Q: What does HSE06 give for B replacing Ge (B$_\text{Ge}$) in ordered Ge$_{0.3125}$Si$_{0.6875}$ in No. 8 (2a (0.53, 0, 0.61))?
A: The transition level above valence band (0/-1) is 0.02 eV and the transition level below conduction band (0/-1) is 1.03 eV.

Q: What does HSE06 give for Ti$_{2}$W$_{2}$GeSi in No. 99?
A: The computed band gap is 0.00 eV.